Simulation summary

rhombohedral AlBiO3 (space group R3c), conduction electrons
functional: PBEsol on HSE06 bands with spin–orbit coupling
remark: The mobility isn't shown to be converged with the carriers' mesh of wavevectors; The power factor isn't converged with the carriers' mesh of wavevectors
conductivity effective mass along a at 300 K: 0.50 mₑ
conductivity effective mass along the c axis at 300 K: 0.53 mₑ